crystal & space group & functional & remark & result \\
\hline
ZrInSb & P4/nmm & r2SCAN+rVV10 & - & minimum Zr–Sb interatomic distance 2.94 Å; minimum Zr–In interatomic distance 3.16 Å \\
CuAu2AgIn & P3m1 & DFT (PBEsol) & without LO-TO splitting & highest Γ-point phonon frequency 191 cm⁻¹ \\
BaAuZn$_2$Al & I4mm & r2SCAN meta-GGA & - & partial DOS of Ba 5d states at E$_F$ per eV and Ba atom 0.96; partial DOS of Au 5d states at E$_F$ per eV and Au atom 0.069; partial DOS of Zn 3d states at E$_F$ per eV and Zn atom 0.008; partial DOS of Al 3p states at E$_F$ per eV and Al atom 0.84 \\
BaMg2P2 & Fddd & r2SCAN+rVV10 & - & main component V$_{zz}$ of the EFG tensor at Ba 9.61 ×10²¹ V/m²; EFG asymmetry parameter η at the Ba site 0.75; absolute value of the nuclear quadrupole coupling constant of barium 54.8 MHz; Ba NQR frequency ν$_{NQR}$ (highest line) 29.9 MHz; main component V$_{zz}$ of the EFG tensor at Mg -0.66 ×10²¹ V/m²; EFG asymmetry parameter η at the Mg site 0.77 \\
palladium(II) sulfate (PdSO$_4$) & P4$_2$/m & r2SCAN meta-GGA & - & ρ 4.09 g/cc; energy relative to competing phases -52 meV atom⁻¹; atomization energy per atom 4.14 eV atom⁻¹ \\
AuCrSnTe$_5$ & P2$_1$/m & r2SCAN+rVV10 & - & ρ 7.66 g/cc; energy relative to competing phases 64 meV atom⁻¹; atomization energy per atom 3.14 eV atom⁻¹; total DOS at the Fermi energy 0.41 per eV per atom \\
ordered HfAs$_{0.5}$P$_{0.5}$ & P6$_3$/mmc & r2SCAN meta-GGA & - & ρ(300 K) 25.0 micro-ohm cm \\
BaCaPdSi3 & Fmmm & r2SCAN meta-GGA & - & C$_{abs}$/V of a small sphere in water (400–700 nm) 14 μm²/μm³; C$_{abs}$/V of a small sphere in water (700–1350 nm) 7.2 μm²/μm³ \\